When MgNiIn2 in No. 63 is calculated with r2SCAN, the net magnetic moment per f.u. is 0.00 μB. When CaMgPH in No. 129 is calculated with PBE, the net magnetic moment per f.u. is 0.00 μB. We ran r2SCAN on PbPtTe in No. 198 and found that its total magnetic moment is 0.00 μB/formula unit. When RbZn2SbTe in No. 107 is calculated with HSE06, the magnetic moment is 0.00 μB per formula unit.